Simulation summary

Q: What does r²SCAN give for Hf2PtPb in P4/mmm?
A: The calculated band-gap energy is 0.00 eV.

Q: What does r²SCAN give for CuSeF in P2/m?
A: The calculated band-gap energy is 0.00 eV.

Task: estimate the HSE result for the (110) Rh5Pd surface in P4/mmm (3.8 Å film).
Answer: calculated band-gap energy 0.00 eV

Q: What does HSE give for C32H34 in P-1?
A: The calculated band-gap energy is 4.82 eV.

Task: estimate the HSE result for Rh2PtSn2 in Cmc2_1.
Answer: calculated band-gap energy 0.00 eV

Q: What does r2SCAN+rVV10 give for CsHgI2F in P2_1/m?
A: The calculated band-gap energy is 2.52 eV.

Q: What does HSE give for Cs2LiCl3 in Cmcm?
A: The calculated band-gap energy is 6.63 eV.

Q: What does HSE give for BaLaMgRuO6 in Cm?
A: The calculated band-gap energy is 2.49 eV.

Q: What does r²SCAN give for Ba8RhAu4 in R-3m?
A: The calculated band-gap energy is 0.00 eV.

Task: estimate the r2SCAN+rVV10 result for C4H7NO4 in P2_1.
Answer: calculated band-gap energy 4.92 eV

Q: What does HSE give for FeCu3Si8P12 in P1?
A: The calculated band-gap energy is 0.96 eV.

Task: estimate the GW (G0W0 from HSE06) result for Pm2O3 in Ia-3 (start: HSE06) (remark: 4f levels left out).
Answer: calculated band-gap energy 6.07 eV

Task: estimate the r²SCAN result for Y5Rh in C2/m.
Answer: calculated band-gap energy 0.00 eV

Task: estimate the GGA-PBEsol result for Ba4ZrAgO8 in Cmmm.
Answer: calculated band-gap energy 0.00 eV

Task: estimate the HSE result for RhRuTaO6 in P4_2nm.
Answer: calculated band-gap energy 1.78 eV

Task: estimate the HSE result for CsSrTaS4 in P2_1/m.
Answer: calculated band-gap energy 3.51 eV

Task: estimate the HSE result for ZnIn2Se4 in P-42m (+2% biaxial strain in the (001) plane, other dimensions held).
Answer: calculated band-gap energy 1.70 eV
Measurements on unstrained ZnIn2Se4 (defect chalcopyrite, I-4) find a band gap of 1.82 eV (photoelectric).

Task: estimate the r²SCAN result for RbAlP in C2/m.
Answer: calculated band-gap energy 0.90 eV

Q: What does HSE give for Ba4Mn2PtO10 in Cmce?
A: The calculated band-gap energy is 3.25 eV.

Task: estimate the HSE result for Mn2InB2 in Cmmm.
Answer: calculated band-gap energy 0.00 eV

Q: What does HSE give for Y2Ir2Sn in C2/c?
A: The calculated band-gap energy is 0.00 eV.

Q: What does HSE give for the (0001) surface of Ba2NiF6 in P-3m1 (9.0 Å film)?
A: The calculated band-gap energy is 5.87 eV.

Q: What does r²SCAN give for NbRhIn in Immm?
A: The calculated band-gap energy is 0.00 eV.

Task: estimate the HSE result for MgPuS2 in P-3m1.
Answer: calculated band-gap energy 0.00 eV

Q: What does DD-r2SCANH with spin-orbit coupling give for spinel ZnSc2O4?
A: The calculated band-gap energy is 5.95 eV.

Task: estimate the HSE result for Ag2Br3Cl in Pm.
Answer: calculated band-gap energy 0.63 eV

Task: estimate the HSE result for Sn in I4/m.
Answer: calculated band-gap energy 0.00 eV
Experiment gives Sn (α, Fd-3m) a band gap of 0.0 eV (300 K).

Task: estimate the HSE result for In5PAs2Sb2 in R3m.
Answer: calculated band-gap energy 0.00 eV

Task: estimate the optB88-vdW result for VCu3 in Pm-3m (on the lattice of VIr3).
Answer: calculated band-gap energy 0.00 eV

Q: What does r2SCAN+D4 give for Rb2CuVS4 in Fddd?
A: The calculated band-gap energy is 1.46 eV.

Task: estimate the HSE06+D3 result for CaGa2Te4 in R-3m.
Answer: calculated band-gap energy 0.27 eV

Q: What does r2SCAN+U give for Na4FeIn3O8 in R-3m?
A: The calculated band-gap energy is 2.54 eV.